Computed values

[SevenNet-0 (machine-learned potential)] cubic KPtIn (#216): cell volume V (12 atoms) = 334.9 Å³
[MACE-MPA-0 (machine-learned potential)] Z-phase NbCrN: cell volume V (Z = 2) = 67.97 Å³, volume per atom = 11.33 Å³
[r²SCAN+U+rVV10] triclinic Ca₂Ni₅O₁₂ (#2): cell volume V (19 atoms) = 211.1 Å³
[MACE-MPA-0 (machine-learned potential)] monoclinic CdMn₂ZnSe₄ (#6): cell volume V = 212.2 Å³, number of formula units Z = 1